Simulation summary

We ran rVV10 on CdBiI in P21/m and found that its volume of the unit cell (6 atoms) is 220.4 Å³.